Task: estimate the PET-OMat-S (machine-learned potential) result for Co2Zn2Ga [P4/mbm] (remark: without LO-TO splitting).
Answer: highest-frequency Γ mode without LO–TO splitting 318 cm-1

Q: What does HSE06+D3(BJ) give for HfZrTiTeS5 [P1] (remark: doubtful)?
A: The electron band mass is 0.52 m₀.

Task: estimate the r2SCAN+U result for MnFe(PO4)2 [Pmn21] (at T = 300 K).
Answer: Λ_median of heat-carrying phonons 26 nm, thermal-conductivity-weighted median phonon group velocity 3.4 km/s and median lifetime of the phonons responsible for heat conduction 7.1 ps

Q: What does PBEsol0 give for Rb2CdGeSe4 [C2]?
A: The calculated bandgap is 2.39 eV.

Q: What does PET-OMat-S (machine-learned potential) give for GaAl2P2Sb [I-4m2] (biaxially strained by +1% in the (001) plane)?
A: The strain energy Es is 1.467 meV per atom and the half-trace of the in-plane stress tensor (compression negative) is 0.967 GPa.

Q: What does r2SCAN meta-GGA give for La3Cu2Ag [P4/mmm]?
A: The V/N is 25.4 Å^3/atom.

Task: estimate the r2SCAN meta-GGA result for RhBe8Ga [R-3m].
Answer: compression modulus 146 GPa

Task: estimate the HSE06 hybrid DFT result for Al on Ga's site next to Sc on Ga's site in wurtzite GaN [P63mc].
Answer: pairing energy for (Al_Ga-Sc_Ga)^× formed from Al_Ga^× + Sc_Ga^× (positive if bound) 0.03 eV